Simulation summary

[rMS-RPBEl] ScBi (space group No. 221): unit-cell volume (Z = 1) = 51.52 Å³, volume per atom = 25.76 Å³